Computed values

Crystal	Symmetry	Theory	Result
low-temperature monoclinic BaBiO3	P2_1/c	DFT (r2SCAN)	ΔHf -2.0 eV per atom
monoclinic TaVSi4	P2	DFT (r2SCAN)	worst-axis ρ0λ 24.0 ×10⁻¹⁶ Ω m²
rhombohedral CdPuF6	R-3m	r2SCAN+U	magnetization 0.28 T
trigonal Ge5Si	P-3m1	PET-OMAD-S (machine-learned potential)	V/N 22 Å³/atom